DFT results

Ni12IrCu3 intermetallic (space group P4/mmm, tetragonal) was studied in r2SCAN meta-GGA, where its spontaneous magnetization equals 0.57 T and its spin polarization at E_F equals -68 %.

the lithium iron platinum oxide Li2Fe3PtO8 (space group R-3m, rhombohedral) was studied in r2SCAN+U, where its spontaneous magnetization equals 1.09 T and its spin polarization at E_F equals 100 %.

Within r2SCAN meta-GGA, ScAm6O12 (space group R-3) is found to have a spontaneous magnetization of 1.41 T and a spin polarization at E_F of 100 %.

Within r2SCAN+U, Fe5Cr(PO4)6 (space group R3) is found to have a spontaneous magnetization of 0.055 T.

the calcium palladium nitride Ca3PdN (space group Pmma, orthorhombic) was studied in r2SCAN meta-GGA, where its spontaneous magnetization equals 0.047 T and its spin polarization at E_F equals 4 %.

Within r2SCAN meta-GGA, RhPt2 intermetallic (space group Immm, orthorhombic) is found to have a spontaneous magnetization of 0.53 T and a spin polarization at E_F of 2 %.

Within r2SCAN meta-GGA, MoFe14Al intermetallic (space group Cmmm, orthorhombic) is found to have a spontaneous magnetization of 2.10 T and a spin polarization at E_F of -27 %.

HfRhPt6 intermetallic (space group P4/mmm, tetragonal) was studied in r2SCAN meta-GGA, where its spontaneous magnetization equals 0.18 T and its spin polarization at E_F equals -32 %.